{"formula": "orthorhombic Te2Y", "sg": "Immm", "xc": "HSE06 hybrid DFT", "calculated E_gap with SO coupling [eV]": 0.00}
{"formula": "tetragonal As2CuIn3Se2", "sg": "P-4m2", "xc": "r2SCAN+rVV10", "ΔE_f [eV atom⁻¹]": -0.44}
{"formula": "monoclinic CH7N3O4S", "sg": "P21/c", "xc": "r2SCAN+rVV10", "2p-projected electron count per N site in the occupied bands": 4.2, "occupied N 2p band centre relative to the VBM [eV]": -4.70, "3p-projected electron count per S site in the occupied bands": 1.3, "occupied S 3p band centre relative to the VBM [eV]": -6.19}
{"formula": "Rh(001) on Sr-ended SrHfO3(101) (orthorhombic perovskite structure)", "xc": "r2SCAN+rVV10", "remark": "this method failed a lab check: a work of adhesion's change between two substrates", "ideal work of separation [J/m²]": 1.43, "interfacial work of adhesion (bounded above by 2γ of the metal) [J/m²]": 1.43, "Young's contact angle [degrees]": 122}
{"formula": "triclinic Cl4FeRbTl", "sg": "P-1", "xc": "r2SCAN+U+rVV10", "4p-projected electron count per Rb site in the occupied bands": 6.0, "occupied Rb 4p band centre relative to the VBM [eV]": -9.93, "6s-projected electron count per Tl site in the occupied bands": 2.0, "occupied Tl 6s band centre relative to the VBM [eV]": -3.72, "6p-projected electron count per Tl site in the occupied bands": 0.7, "3d-projected electron count per Fe site in the occupied bands": 6.2}
{"formula": "monoclinic Ge2Na6S7", "sg": "C2/c", "xc": "r2SCAN meta-GGA", "conduction-band density-of-states effective mass [m0]": 0.46, "300 K effective density of conduction-band states N_C [cm⁻³]": 7.9e+18, "energy offset of the second conduction band from the first [eV]": 0.31, "m_h* [m0]": 6.1, "m*_DOS,h [m0]": 8.4, "300 K effective density of valence-band states N_V [cm⁻³]": 6.2e+20}
{"formula": "AuCuIn2O4", "sg": "P-6m2", "case": "at 4 GPa", "xc": "HSE06 hybrid DFT", "calculated minimum direct energy gap [eV]": 2.689}
{"formula": "orthorhombic EuIrSn2", "sg": "Cmcm", "xc": "r2SCAN+U", "mean Eu spin moment together with the spin it induces in its surroundings [μB]": 7.07}
{"formula": "tetragonal Al2MgPd2", "sg": "P4/mbm", "xc": "r2SCAN meta-GGA", "unscreened plasma frequency [eV]": 5.05, "Fermi-surface rms average of v_F [×10⁵ m/s]": 8.53, "resistivity–mean free path product (ρλ) [×10⁻¹⁶ Ω m²]": 17.5, "lowest Drude plasma frequency [eV]": 4.97, "maximum plasma energy ħω_p [eV]": 5.20, "product of resistivity and electron mean free path along the most favourable axis [×10⁻¹⁶ Ω m²]": 15.2}
{"formula": "SnGe3", "sg": "P3m1", "case": "-2% uniaxial strain along [11-20]", "xc": "DFT-LDA", "atomic volume [Å3/atom]": 24.7}
{"formula": "triclinic Cl12OsTe2", "sg": "P-1", "xc": "HSE06 hybrid DFT", "calculated minimum direct band gap [eV]": 1.37}
{"formula": "CaY2RhO6", "sg": "P21/c", "xc": "r2SCAN meta-GGA", "elastic constant C11 [GPa]": 248, "elastic constant C12 [GPa]": 141, "elastic constant C13 [GPa]": 94.1, "elastic constant C22 [GPa]": 289, "elastic constant C23 [GPa]": 111, "elastic constant C33 [GPa]": 191}
{"formula": "Cu5Sc5O13", "sg": "P1", "case": "(211) surface, ending in O over 2 O", "xc": "r2SCAN meta-GGA", "vacuum work function [eV]": 5.10}
{"formula": "triclinic CoCuO7P2", "sg": "P1", "xc": "HSE06 hybrid DFT", "calculated minimum direct band gap [eV]": 3.16}
{"formula": "rhombohedral Se8TiZr3", "sg": "R-3m", "xc": "r2SCAN+rVV10", "conduction-band density-of-states effective mass [m0]": 0.71, "300 K effective density of conduction-band states N_C [cm⁻³]": 1.5e+19, "energy offset of the second conduction band from the first [eV]": 0.05, "m_h* [m0]": 0.30, "m*_DOS,h [m0]": 0.78, "300 K effective density of valence-band states N_V [cm⁻³]": 1.7e+19}
{"formula": "RbHgFe2Br8", "sg": "P-1", "xc": "r2SCAN+U+rVV10", "4p-projected electron count per Br site in the occupied bands": 5.5, "occupied Br 4p band centre relative to the VBM [eV]": -1.99}